First-principles data

at 0 K, r2SCAN gives barium triselenide in P-42$_1$m a max. clamped EO coefficient r$_{ij}$ of 1.09 pm/V, a maximum clamped EO figure of merit n³r/ε$_r$ (ε$_r$ in the field direction) of 1.62 pm/V and a clamped Pockels figure of merit n³r maximised over direction of 20.3 pm/V.